DFT results

compound, symmetry, functional, result
Co6AlSi, P4/mmm, DFT-r2SCAN, cell volume (Z = 1) 87.76 Å³
tetragonal Sr2TiRuO6, "I4/m, No. 87", PBE+rVV10L, unit cell volume 242.8 Å³; number of atoms in the cell 20; volume per atom 12.14 Å³